DFT results

At the PBEsol level, a neutral Ca monovacancy in CaB12Sn (Fm-3m, #225) (supercell of 56 atoms) shows a computed energy separation between the highest filled and lowest empty states of 0.000 eV.